Calculated properties

Compound & Symmetry & Case & Functional & Remark & Thermoelectric power (TEP) at 600 K with doping of 1e+18 per cubic centimetre [uV/K] & Thermoelectric power (TEP) at 600 K with doping of 1e+19 per cubic centimetre [uV/K] & Thermoelectric power (TEP) at 600 K with doping of 1e+20 per cubic centimetre [uV/K] & Thermoelectric power (TEP) at 600 K with doping of 1e+21 per cubic centimetre [uV/K] \\
\hline
Nb2P4O15 & P21 & holes & r²SCAN + SOC & The holes are so heavy that they may hop rather than move in bands, which the calculation assumes & 800 & 602 & 403 & 205 \\
HoAuGe & P6₃mc & electrons as charge carriers & r²SCAN + SOC & The undoped crystal's own electrons and holes change the coefficient by 10 μV/K or more up to 10²¹ per cm³ at 300 K, up to 10²¹ at 600 K and up to 10²¹ at 900 K, and the second set's often at heavier doping and lower temperature too. Those values hang on the overlap, and on giving electrons and holes the same relaxation time. r2SCAN can close a real gap. In the DFT code and without spin-orbit coupling, HSE06 gives these bands no gap & -30 & -32 & -45 & -90 \\
B1 lanthanum nitride & - & electrons as charge carriers & HSE06 + SOC & - & -525 & -344 & -162 & -49 \\
HZO (HfZrO₄) & Cmmm & electrons as charge carriers & r²SCAN + SOC & - & -703 & -505 & -309 & -137 \\